{"formula": "ZnIn2Se2S2", "sg": "C2", "xc": "r2SCAN+rVV10", "heat capacity per unit mass at constant volume and 298 K [J g⁻¹ K⁻¹]": 0.315}
{"formula": "Th3As4", "sg": "I-43d, no. 220", "xc": "r2SCAN+rVV10", "heat capacity per unit mass at constant volume and 298 K [J g⁻¹ K⁻¹]": 0.169}
{"formula": "Cs2BaThS4", "sg": "P2/m", "xc": "r2SCAN+rVV10", "heat capacity per unit mass at constant volume and 298 K [J g⁻¹ K⁻¹]": 0.250}
{"formula": "Sr4OI6", "sg": "P63mc, no. 186", "xc": "r2SCAN+rVV10", "heat capacity per unit mass at constant volume and 298 K [J g⁻¹ K⁻¹]": 0.235}
{"formula": "columbite-type V2NiO6", "xc": "r2SCAN+U", "heat capacity per unit mass at constant volume and 298 K [J g⁻¹ K⁻¹]": 0.630}
{"formula": "La2CN3Cl", "sg": "Cmmm, no. 65", "xc": "r²SCAN", "heat capacity per unit mass at constant volume and 298 K [J g⁻¹ K⁻¹]": 0.367}
{"formula": "TiHf2S6", "sg": "C2/m, no. 12", "xc": "r2SCAN+rVV10", "heat capacity per unit mass at constant volume and 298 K [J g⁻¹ K⁻¹]": 0.338}
{"formula": "T2-Al2MgC2", "sg": "P-3m1, no. 164", "xc": "r²SCAN", "heat capacity per unit mass at constant volume and 298 K [J g⁻¹ K⁻¹]": 0.847}
{"formula": "BeLi2SiTe4", "sg": "I-4, no. 82", "xc": "r2SCAN+rVV10", "heat capacity per unit mass at constant volume and 298 K [J g⁻¹ K⁻¹]": 0.315}
{"formula": "BeRbI3", "sg": "C2/m, no. 12", "xc": "r2SCAN+rVV10", "heat capacity per unit mass at constant volume and 298 K [J g⁻¹ K⁻¹]": 0.245}
{"formula": "LaCaNaH6", "sg": "P3, no. 143", "xc": "r²SCAN", "heat capacity per unit mass at constant volume and 298 K [J g⁻¹ K⁻¹]": 0.571}
{"formula": "alpha-PtNa2O3", "xc": "r²SCAN", "heat capacity per unit mass at constant volume and 298 K [J g⁻¹ K⁻¹]": 0.406}
{"formula": "InLa3S6", "sg": "P21212, no. 18", "xc": "r²SCAN", "heat capacity per unit mass at constant volume and 298 K [J g⁻¹ K⁻¹]": 0.322}
{"formula": "As2O3", "sg": "P21, no. 4", "xc": "r2SCAN+rVV10", "heat capacity per unit mass at constant volume and 298 K [J g⁻¹ K⁻¹]": 0.477}
{"formula": "NbGdNaKO5", "sg": "P4/nmm, no. 129", "xc": "r²SCAN", "heat capacity per unit mass at constant volume and 298 K [J g⁻¹ K⁻¹]": 0.462}
{"formula": "Ba2SrO3", "sg": "P-3m1", "xc": "r²SCAN", "heat capacity per unit mass at constant volume and 298 K [J g⁻¹ K⁻¹]": 0.339}